* Tl2InNpI6 in #146, 237Np Mössbauer spectrum: r2SCAN Np isomer shift δ (vs. NpAl2) 28 mm/s